Simulation summary

r²SCAN+rVV10 shifted to the HSE06 gap run on K6HgSe4 (space group No. 186) finished: ordinary-ray index of refraction at a wavelength of 589 nm = 2.22, refractive index along the c axis at 589 nm = 2.24
r2SCAN run on Ta6Cu8Be15 (space group Fm-3m) finished: DOS at EF = 0.19 per eV per atom